Computed values

beta-cobalt sulphate was studied in r²SCAN+U, where its mean Co Bader volume equals 9.6 Å3, its mean S Bader volume equals 3.4 Å3 and its mean O Bader volume equals 13.8 Å3. Within r²SCAN, Ca4RuN4 in P-1 is found to have a mean Ca Bader volume of 13.0 Å3, a mean Ru Bader volume of 16.7 Å3 and a mean N Bader volume of 17.0 Å3. Within r²SCAN+rVV10, indium tribromide in C2/m, No. 12 is found to have a mean In Bader volume of 15.1 Å3 and a mean Br Bader volume of 36.1 Å3. Ca4Te3Br2 in C2/m, No. 12 was studied in r²SCAN+rVV10, where its mean Ca Bader volume equals 14.6 Å3, its mean Te Bader volume equals 52.3 Å3 and its mean Br Bader volume equals 40.7 Å3. Y6O5F8 in C222, No. 21 was studied in r²SCAN, where its mean Y Bader volume equals 12.4 Å3, its mean O Bader volume equals 14.9 Å3 and its mean F Bader volume equals 13.6 Å3. CuGaF6 in R-3, No. 148 was studied in r²SCAN, where its mean Cu Bader volume equals 6.9 Å3, its mean Ga Bader volume equals 6.4 Å3 and its mean F Bader volume equals 12.6 Å3. Within r²SCAN, scandium(III) molybdate in Pbcn, No. 60 is found to have a mean Sc Bader volume of 8.4 Å3, a mean Mo Bader volume of 11.5 Å3 and a mean O Bader volume of 18.7 Å3. Within r²SCAN+rVV10, CaLa4Sb5 in Immm is found to have a mean Ca Bader volume of 15.5 Å3, a mean La Bader volume of 24.4 Å3 and a mean Sb Bader volume of 46.2 Å3. Cs2Pu3Se6 in C2/m was studied in r²SCAN+rVV10, where its mean Cs Bader volume equals 39.1 Å3, its mean Pu Bader volume equals 21.1 Å3 and its mean Se Bader volume equals 38.2 Å3. K3PbNp3S8 in R-3m, No. 166 was studied in r²SCAN+rVV10, where its mean K Bader volume equals 21.7 Å3, its mean Pb Bader volume equals 24.2 Å3, its mean Np Bader volume equals 20.0 Å3 and its mean S Bader volume equals 33.4 Å3. Within r²SCAN, HfTa4W in C2/m is found to have a mean Hf Bader volume of 15.6 Å3, a mean Ta Bader volume of 18.4 Å3 and a mean W Bader volume of 20.3 Å3. LaAs3 in C2/m, No. 12 was studied in r²SCAN, where its mean La Bader volume equals 22.0 Å3 and its mean As Bader volume equals 24.3 Å3.